First-principles data

- F-43m ZnS(110) on Fd-3m C(110): r²SCAN+rVV10 shortest interatomic distance across the interface 1.82 Å